First-principles data

rMS-RPBEl run on cubic Mo3Cr (Pm-3n) finished: cell volume = 117.9 Å³, number of formula units Z = 2
PET-OMAD-S (machine-learned potential) run on orthorhombic HfCoSi (Pnma) finished: cell volume V = 168.7 Å³, number of formula units Z = 4
PET-OMat-S+D3(BJ) (machine-learned potential) run on InScCl6 (C2) finished: cell volume V = 422.7 Å³, number of formula units Z = 2, volume per atom = 26.42 Å³
LDA run on orthorhombic In2BAs2Sb (Imm2) finished: conventional cell volume (Z = 2) = 287.7 Å³
r2SCAN run on tetragonal CeTl (P4/mmm) finished: unit cell volume (Z = 1) = 59.46 Å³, volume per atom = 29.73 Å³
HSE06 run on KTlI2 (R3m) finished: unit cell volume (hexagonal axes, Z = 3) = 548.1 Å³, volume per atom = 45.68 Å³
HSE06 run on hexagonal BaCeN2 (P63/mmc) finished: unit cell volume = 144.4 Å³, number of formula units Z = 2
PBEsol run on trigonal ordered HfMo0.5W0.5Fe4 (P3m1) (remark: doubtful) finished: unit cell volume = 149.3 Å³, number of atoms in the cell = 12
r2SCAN run on monoclinic K3BiCd2O6 (C2/m) finished: unit cell volume (24 atoms) = 366.0 Å³
r2SCAN run on Au2Ni3Sn2 (R-3m) finished: unit-cell volume (hexagonal axes) = 329.8 Å³, number of formula units Z = 3
SevenNet-l3i5 (machine-learned potential) run on trigonal WAlN2 (P3m1) finished: cell volume (4 atoms) = 45.53 Å³
rev-vdW-DF2 run on trigonal InGeSe3 (P-31m) finished: unit cell volume = 258.6 Å³, number of formula units Z = 2